AlVO3 [P-1] / r2SCAN+U / largest spin magnetic moment in an atom-centered sphere: 1.49 μ_B